Computed values

Task: estimate the MACE-MPA-0 (machine-learned potential) result for InSbS3 (Pnma, #62).
Answer: cell volume 518.4 Å³, number of atoms in the cell 20 and volume per atom 25.92 Å³

Task: estimate the r²SCAN result for intermetallic Pd12AuIn3 (P4/mmm, #123).
Answer: cell volume 253.6 Å³ and number of atoms in the cell 16

Q: What does MACE-MPA-0 (machine-learned potential) give for CoAuGe2 (Pmn21)?
A: The cell volume (Z = 2) is 127.9 Å³ and the volume per atom is 15.99 Å³.

Q: What does PBEsol give for TaWN2 (tantalum tungsten nitride) (P-6m2, #187)?
A: The cell volume (Z = 1) is 41.46 Å³.

Q: What does r2SCAN+rVV10 give for NaTl3Se4 (sodium thallium selenide) (I422, #97)?
A: The cell volume is 431.0 Å³ and the number of formula units Z is 2.

Task: estimate the r²SCAN result for hexagonal strontium aluminate (P6_322, #182).
Answer: cell volume 195.6 Å³ and number of atoms in the cell 14

Task: estimate the r2SCAN+rVV10 result for BiSc3(BO3)4 (R32, #155).
Answer: cell volume (hexagonal axes, 60 atoms) 654.0 Å³

Task: estimate the PBEsol result for ZrV3C4 (zirconium vanadium carbide) (Pmm2, #25).
Answer: cell volume (Z = 1) 97.38 Å³